AlN, Zn incorporated on the Al sublattice; HSE06 (remark: shallow levels aren't counted); highest thermodynamically stable charge state 1 e; most negative stable charge state -1 e